formula, symmetry, method, result
Cu2MgSiS4, Pmn21, DFT-r2SCAN, upper bound on the polarization switching barrier 238 meV per atom; polar double-well depth (upper bound) 238 meV per atom; ideal polarisation reversal field (upper limit) 56.9 MV/cm; excess energy of the non-polar reference phase over the polar crystal 238 meV per atom
Mg2MnSbO6, P1, r2SCAN+U, upper bound on the polarization switching barrier 83.2 meV per atom